Computed values

[r2SCAN+D4] HfSe3 (#11): formation enthalpy = -1.17 eV per atom
[r²SCAN] Nb2Co2Pd (P4/mbm): C11 = 312 GPa, C12 = 122 GPa, C13 = 150 GPa, C33 = 315 GPa, C44 = 98.1 GPa, C66 = 110 GPa